Computed values

According to r2SCAN+U, CoF (space group P1) has a volume of the unit cell of 107.4 Å³, a number of formula units Z of 4 and a volume per atom of 13.43 Å³.
At the revPBE0 level, Mg2SeTe (space group P3m1) shows a conventional cell volume of 121.2 Å³, a number of formula units Z of 1 and a volume per atom of 30.30 Å³.
At the DFT (PBEsol) level, Ag3PTe4 (space group P-43m) shows a conventional cell volume (Z = 1) of 236.5 Å³.
According to BEEF-vdW, Ta2VMo (space group Fm-3m) has a unit cell volume of 263.9 Å³ and a number of formula units Z of 4.
At the DFT (r2SCAN) level, Mg2CdS3 (space group Fdd2) shows a volume of the conventional unit cell of 2258 Å³ and a number of formula units Z of 16.
According to DFT (r2SCAN), Sn3HfO8 (space group Immm) has a conventional cell volume of 293.6 Å³, a number of formula units Z of 2 and a volume per atom of 12.23 Å³.
At the DFT (r2SCAN) level, Er2Pd2In (space group P4/mbm) shows a unit cell volume of 212.1 Å³, a number of formula units Z of 2 and a volume per atom of 21.21 Å³.
At the BEEF-vdW level, Sr2AgZn (space group Amm2) shows a volume of the unit cell (Z = 2) of 264.5 Å³.
According to DFT (PBEsol), YLuTi2O6 (space group P-3m1) has a volume of the conventional unit cell (10 atoms) of 123.3 Å³.
At the r2SCAN+D3(BJ)-ATM level, Nb2Ta3V (space group R-3m) shows a unit cell volume (hexagonal axes) of 319.0 Å³ and a number of atoms in the cell of 18.
At the DFT (PBEsol) level, antifluorite Li2Se shows a cell volume (12 atoms) of 210.4 Å³.
According to r2SCAN+U+rVV10, Cs2MnAuCl6 (space group I4/mmm) has a unit cell volume of 548.4 Å³ and a number of formula units Z of 2.
At the DFT (r2SCAN) level, Mg4SeO3 (space group Pm-3m) shows a unit cell volume (8 atoms) of 99.81 Å³.
At the DFT (PBE) level, MgTm2Ni2 (space group P4/mbm) shows a unit cell volume of 194.3 Å³, a number of atoms in the cell of 10 and a volume per atom of 19.43 Å³.
At the r2SCAN+U level, K2HgCrF6 (space group Fm-3m) shows a unit cell volume (40 atoms) of 676.4 Å³.
According to DFT (r2SCAN), Y6PtS5 (space group C2/m) has a cell volume (24 atoms) of 525.1 Å³ and a volume per atom of 21.88 Å³.